1. Ge2BiInTe5 (R3m): DFT (LDA) volume of the unit cell (hexagonal axes, Z = 3) 779.9 Å³, volume per atom 28.89 Å³
2. Pt2Ni2CuRu3 (I4mm): DFT-HSE06 cell volume (Z = 2) 206.6 Å³